Computed values

## rock-salt CaSe (Fm-3m), Y on Ca's site, in the growth that favours it most
r²SCAN+rVV10 with HSE06 band edges results
defect formation energy E^f for a mid-gap Fermi level: -1.01 eV

## orthorhombic Bi3B5O12 (Pnma), chlorine dopant on an oxygen site (Cl_O), site 4c at 0.34 0.25 0.15, in the growth that favours it most
r²SCAN+rVV10 with HSE06 band edges results
defect formation energy E^f for a mid-gap Fermi level: 1.46 eV

## monoclinic Cu2SnS3 (Cc), iron dopant on a tin site (Fe_Sn), in the growth that favours it most
r²SCAN with HSE06 band edges results
remark: further charges may be stable
defect formation energy E^f for a mid-gap Fermi level: 0.46 eV

## monoclinic Sb2S3 (C2/m), aluminum dopant on an antimony site (Al_Sb), site 4i at 0.13 0 0.49, in the growth that favours it most
r²SCAN+rVV10 with HSE06 band edges results
remark: further charges may be stable
defect formation energy E^f for a mid-gap Fermi level: 0.75 eV

## stannite Cu2HgSiTe4 (I-42m), Cu vacancy, in the growth that favours it most
r²SCAN+rVV10 with HSE06 band edges results
defect formation energy E^f for a mid-gap Fermi level: 0.03 eV

## zinc-blende AlP, cobalt dopant on an aluminum site (Co_Al), in the growth that favours it most
r²SCAN with HSE06 band edges results
defect formation energy E^f for a mid-gap Fermi level: 1.78 eV

## cuspidine-type Pr4Ga2O9, chlorine dopant on an oxygen site (Cl_O), site 4e at 0.42 0.0 0.11, in the growth that favours it most
r²SCAN with HSE06 band edges results
defect formation energy E^f for a mid-gap Fermi level: 0.25 eV

## orthorhombic ZnSiAsP (I212121), oxygen dopant on an arsenic site (O_As), in the growth that favours it most
r²SCAN with HSE06 band edges results
defect formation energy E^f for a mid-gap Fermi level: 2.23 eV

## TiGeO4 (Cmmm), Ti on Ge's site, in the growth that favours it most
r²SCAN with HSE06 band edges results
defect formation energy E^f for a mid-gap Fermi level: 0.29 eV

## Rb2Se2 (P-62m), S on Se's site, site 2e at 0 0 0.3, in the growth that favours it most
r²SCAN+rVV10 with HSE06 band edges results
defect formation energy E^f for a mid-gap Fermi level: 0.08 eV

## YZnAsO (P4/nmm), Li on Zn's site, in the growth that favours it most
r²SCAN with HSE06 band edges results
defect formation energy E^f for a mid-gap Fermi level: -0.39 eV

## H-LaBO3, zirconium dopant on a lanthanum site (Zr_La), in the growth that favours it most
r²SCAN with HSE06 band edges results
remark: further charges may be stable
defect formation energy E^f for a mid-gap Fermi level: 0.60 eV